Simulation summary

Compound  Space group  Functional  Mean Bader basin volume V_Bader of Ba [Å³]  Mean Bader basin volume V_Bader of Bi [Å³]  Mean Bader basin volume V_Bader of O [Å³]
monoclinic Ba₇Bi₄O  C2/m, #12  r²SCAN+rVV10  33.4  66.0  24.4